According to r2SCAN, NASICON-type RbSn2P3O12 has a conventional cell volume (hexagonal axes) of 1450 Å³ and a number of atoms in the cell of 108.
According to MACE-MPA-0 (machine-learned potential), orthorhombic DyNiAl2 (Cmcm) has a conventional cell volume of 285.4 Å³ and a number of atoms in the cell of 16.
At the PBEsol level, tetragonal KLaTi2O6 (P4/mmm) shows a conventional cell volume (Z = 1) of 117.5 Å³.
At the r2SCAN level, Sc3HfTc2Al2 (Pn-3m) shows a conventional cell volume (Z = 2) of 286.6 Å³.
According to r2SCAN, orthorhombic LiAu5Zn2 (Pbam) has a conventional cell volume of 254.7 Å³, a number of atoms in the cell of 16 and a volume per atom of 15.92 Å³.
At the r2SCAN level, orthorhombic Mg2RhAu5 (Pbam) shows a conventional cell volume of 264.6 Å³ and a number of formula units Z of 2.
According to SevenNet-0 (machine-learned potential), ZrS2 (Fd-3m) has a conventional cell volume of 1146 Å³, a number of atoms in the cell of 48 and a volume per atom of 23.88 Å³.
According to rVV10, Nb3Cu (Pm-3n) has a conventional cell volume (8 atoms) of 136.9 Å³.
According to HSE06, cubic Ba2HfMnO6 (Fm-3m) (remark: not the ground state) has a conventional cell volume (Z = 4) of 518.0 Å³.
According to GFN1-xTB (tight binding), NbS2 (R-3m) has a conventional cell volume (hexagonal axes, Z = 3) of 144.6 Å³.
At the rev-vdW-DF2 level, hexagonal InB5N6 (P-62m) shows a conventional cell volume of 120.1 Å³, a number of formula units Z of 1 and a volume per atom of 10.01 Å³.
At the r2SCAN level, MgCdInAsSe2 (P3m1) shows a conventional cell volume of 167.6 Å³ and a number of atoms in the cell of 6.
At the r2SCAN+U level, trigonal HfO2 (P-31m) shows a conventional cell volume (9 atoms) of 111.1 Å³ and a volume per atom of 12.34 Å³.
According to LDA, monoclinic La4SnPTe2 (P2/m) has a conventional cell volume (Z = 1) of 249.4 Å³.
At the r2SCAN level, orthorhombic Na3FeSnS5 (C222) shows a conventional cell volume (40 atoms) of 1022 Å³ and a volume per atom of 25.55 Å³.
At the Stillinger-Weber (force field) level, wurtzite HgS shows a conventional cell volume (4 atoms) of 100.5 Å³.